Simulation summary

According to hybrid DFT (HSE06), the interface of ZrSi2(010) on Si(001) (remark: an idealized interface; the same calculation in r2SCAN failed its lab check) has a Φ$_{Bn}$ of 0.38 eV and a hole barrier height of 0.77 eV. At the r2SCAN+rVV10 with HSE06 band edges level, P-31c Ti3O(0001) on P-3m1 La2O3(0001) (remark: this method failed a lab check: a barrier's change between two metals on one substrate) shows a barrier height Φ$_{Bn}$ of 0.920 eV and a barrier height Φ$_{Bp}$ of 4.35 eV. At the r2SCAN+rVV10 with HSE06 band edges level, RhTe(10$\bar{1}$0) [P6$_{3}$/mmc] deposited on AgAlTe$_{2}$(101) [I$\bar{4}$2d] (remark: this method failed a lab check: a barrier's change between two metals on one substrate) shows a barrier height Φ$_{Bn}$ of 1.14 eV and a barrier height Φ$_{Bp}$ of 0.823 eV. According to r2SCAN+rVV10 with HSE06 band edges, NiSi$_{2}$(110) [Fm$\bar{3}$m] deposited on La$_{2}$Si$_{2}$O$_{7}$(011) [P2$_{1}$/c] (remark: this method failed a lab check: a barrier's change between two metals on one substrate) has a barrier height Φ$_{Bn}$ of 4.38 eV and a barrier height Φ$_{Bp}$ of 2.57 eV. At the r2SCAN+rVV10 with HSE06 band edges level, Ni$_{3}$Sn$_{4}$(100) [C2/m] deposited on SnWO$_{4}$(100) [Pnna] (remark: this method failed a lab check: a barrier's change between two metals on one substrate) shows a barrier height Φ$_{Bn}$ of 0.17 eV and a barrier height Φ$_{Bp}$ of 1.60 eV. According to r2SCAN+rVV10 with HSE06 band edges, the Ca$_{2}$N–1L GaS interface (remark: this method failed a lab check: a barrier's change between two contacts, against spectra) has a barrier height Φ$_{Bn}$ of 0.292 eV and a barrier height Φ$_{Bp}$ of 2.98 eV. According to r2SCAN with HSE06 band edges, the Hf$_{5}$Si$_{3}$–Si(100) interface, with segregated Cl (remark: this method failed its lab check) has a barrier height Φ$_{Bn}$ of 0.28 eV and a barrier height Φ$_{Bp}$ of 0.84 eV. At the r2SCAN with HSE06 band edges level, the Sr$_{5}$Ge$_{3}$–3C-SiC(100) interface (remark: this method failed its lab check) shows a barrier height Φ$_{Bn}$ of 0.75 eV and a barrier height Φ$_{Bp}$ of 1.47 eV. At the r2SCAN+rVV10 with HSE06 band edges level, Ti$_{2}$AlC(0001) [P6$_{3}$/mmc] deposited on ZnP$_{2}$(001) [P4$_{3}$2$_{1}$2] (remark: this method failed a lab check: a barrier's change between two metals on one substrate) shows a barrier height Φ$_{Bn}$ of 0.89 eV and a barrier height Φ$_{Bp}$ of 1.23 eV. At the r2SCAN+rVV10 with HSE06 band edges level, NiSi$_{2}$(111) [Fm$\bar{3}$m] deposited on MoSe$_{2}$(0001) [P6$_{3}$/mmc] (remark: this method failed a lab check: a barrier's change between two metals on one substrate) shows a barrier height Φ$_{Bn}$ of 0.564 eV and a barrier height Φ$_{Bp}$ of 0.837 eV. According to r2SCAN+rVV10 with HSE06 band edges, Ta$_{2}$AlC(0001) [P6$_{3}$/mmc] deposited on Si$_{3}$Ge(112) [P$\bar{4}$m2] [diamond structure (110)] (remark: this method failed a lab check: a barrier's change between two metals on one substrate) has a barrier height Φ$_{Bn}$ of 0.32 eV and a barrier height Φ$_{Bp}$ of 0.51 eV. At the r2SCAN with hybrid band edges level, an a-Ga$_{0.6}$Hf$_{0.4}$O$_{1.24}$N$_{0.31}$ gate dielectric on GaN (remark: a learned potential made the glass; this method failed a lab check: barrier for electrons) shows a conduction-band offset ΔE$_{c}$ (Ga$_{0.6}$Hf$_{0.4}$O$_{1.24}$N$_{0.31}$ minus GaN) of 0.932 eV. According to r2SCAN with HSE06 band edges, the CuTe–AlGaN$_{2}$(0001) interface (remark: this method failed its lab check) has a barrier height Φ$_{Bn}$ of 1.17 eV and a barrier height Φ$_{Bp}$ of 3.02 eV. According to r2SCAN+rVV10 with HSE06 band edges, NbGa$_{3}$(001) [I4/mmm] deposited on ZnS(100) [F$\bar{4}$3m] (remark: this method failed a lab check: a barrier's change between two metals on one substrate) has a barrier height Φ$_{Bn}$ of 1.35 eV and a barrier height Φ$_{Bp}$ of 2.06 eV. According to r2SCAN+rVV10 with HSE06 band edges, ZrSi$_{2}$(001) [Cmcm] deposited on SrMg$_{2}$Bi$_{2}$(10$\bar{1}$1) [P$\bar{3}$m1] (remark: this method failed a lab check: a barrier's change between two metals on one substrate) has a barrier height Φ$_{Bn}$ of 0.731 eV. At the r2SCAN+rVV10 with HSE06 band edges level, Nb$_{3}$Al$_{2}$C(110) [P4$_{1}$32] deposited on Ca$_{3}$SnO(110) [Pm$\bar{3}$m] (remark: this method failed a lab check: a barrier's change between two metals on one substrate) shows a barrier height Φ$_{Bn}$ of 0.50 eV and a barrier height Φ$_{Bp}$ of -0.26 eV.